Computed values

## Gd2InOSc (P4/mmm)
r2SCAN results
remark: not the ground state
unit cell volume: 106.3 Å³
number of formula units Z: 1

## GaS4SeTa4Te3 (R3m)
r2SCAN+SOC results
unit cell volume (hexagonal axes): 932.4 Å³
number of atoms in the cell: 39

## F6FeNaV (P321)
PBE+U results
unit cell volume: 344.2 Å³
number of formula units Z: 3

## CsEuYF7 (Cm)
r2SCAN+rVV10 results
unit cell volume (40 atoms): 715.2 Å³

## ZrHfN2 (P-6m2)
PBEsol results
unit cell volume: 46.27 Å³
number of formula units Z: 1

## SbSc (P63/mmc)
PBEsol results
unit cell volume (4 atoms): 121.2 Å³

## Ce2AcUO8 (Pmmm)
r2SCAN+U results
unit cell volume: 169.7 Å³
number of formula units Z: 1

## PrVO3 (Pm-3m)
SevenNet-l3i5 (machine-learned potential) results
unit cell volume (5 atoms): 61.20 Å³

## Ga2O5Zn2 (R3m)
HSE06 results
unit cell volume (hexagonal axes, Z = 3): 295.1 Å³

## herzenbergite (SSn)
r2SCAN+rVV10 results
unit cell volume (Z = 4): 196.5 Å³
volume per atom: 24.57 Å³

## LaLi2NaP2 (P-3m1)
HSE06 results
unit cell volume: 114.0 Å³
number of atoms in the cell: 6

## NiPdSi2 (Pmc21)
MACE-MPA-0 (machine-learned potential) results
unit cell volume: 107.1 Å³
number of formula units Z: 2